Simulation summary

## LiYSiO4 [P21/c]
r2SCAN with spin–orbit coupling results
valence spin splitting: 0.00 meV
valence spin splitting coefficient α: 0.00 eV Å
conduction spin splitting: 0.00 meV
conduction spin splitting coefficient α: 0.00 eV Å

## Sr2InO3Cl [P-421m]
r2SCAN+rVV10 results
bulk modulus: 83 GPa

## Ba2Cr3As2O2 [I4/mmm]
r2SCAN with spin–orbit coupling results
magnetic anisotropy constant: 0.52 MJ/m³
magnetic anisotropy energy: 0.19 meV per magnetic atom

## LiSiBO4 [Pc]
DFT-r2SCAN results
density: 2.77 g/cm³
energy above competing phases: -4 meV/atom
cohesive energy: 6.17 eV/atom

## La2MnN3 (lanthanum manganese nitride) [Immm], 300 K
DFT-r2SCAN results
lattice thermal conductivity: 9.9 W/(m K)
isotopically pure lattice thermal conductivity: 9.9 W/(m K)
lattice thermal conductivity in 100 nm grains: 7.0 W/(m K)
lattice thermal diffusivity: 4.3 mm²/s
isochoric heat capacity: 2.29 MJ/(m³ K)
heat capacity weighted anharmonic linewidth percent of frequency: 1.7

## YLuHgO2 [I4mm], on the lattice of YLuAgO2
DFT-r2SCAN results
lowest optical phonon at the zone centre (negative if imaginary): 67.86 cm⁻¹

## CaBr2·H2O [Pnma]
r2SCAN+rVV10 results
electron density of states mass: 0.82 m_e
effective density of conduction states at 300 K: 1.9e+19 per cm³
distance to the next conduction band: 0.06 eV
hole mass: 2.0 m_e
hole density of states mass: 2.9 m_e
effective density of valence states at 300 K: 1.2e+20 per cm³

## PbGe3O8 [P2/m]
DFT-PBEsol results
volume: 10.5 Å³ per atom

## Y3Ru2Hg [P4/mmm]
DFT-r2SCAN results
states at Fermi level with spin-orbit coupling: 0.53 per eV per atom

## Tl2MnGeCl6 [R-3], neutral Cl interstitial, 30-atom cell, from the pure elements
DFT (LDA) results
remark: not the ground state; doubtful: it includes the strain energy of another functional's geometry
formation energy: -0.77 eV

## ZrSnO3 (zirconium tin oxide) [R-3]
r2SCAN+rVV10 results
energy above hull: 165 meV/atom
cohesive energy: 6.30 eV/atom
density: 4.97 g/cm³
formation energy with spin-orbit coupling: -2.697 eV/atom

## Bi4Au3O12 [Im-3]
DFT-r2SCAN results
electrons per atom (filled shells, Bi 6s): 1.6
band centre from the Fermi level (filled shells, Bi 6s): -8.80 eV
electrons per atom (filled shells, Bi 6p): 1.2
band centre from the Fermi level (filled shells, Bi 6p): -4.73 eV
electrons per atom (filled shells, Au 5d): 8.8
band centre from the Fermi level (filled shells, Au 5d): -4.40 eV

## LaOs4Sb12 [Im-3]
DFT-r2SCAN results
nearest neighbours (Os–Sb): 2.64 Å
nearest neighbours (La–Sb): 3.51 Å

## CsZnInF6 (cesium zinc indium fluoride) [P312]
HSE06+BSE results
binding energy of the lowest direct exciton: 1.964 eV
energy of the lowest bright exciton: 5.493 eV
refractive index at 589 nm with excitons: 1.492

## ScTaCoRu intermetallic [F-43m]
DFT-r2SCAN results
states at the Fermi level: 0.33 per eV per atom

## rhombohedral BiAlO3 [R3c], F-on-O substitution, at the defect's most favorable μ limit
r2SCAN with HSE06 band edges results
remark: further charges may be stable
formation energy with Fermi level at valence band top (charge +1): -1.98 eV
formation energy with Fermi level at valence band top (charge 0): 2.03 eV
formation energy with Fermi level at valence band top (charge -1): 6.71 eV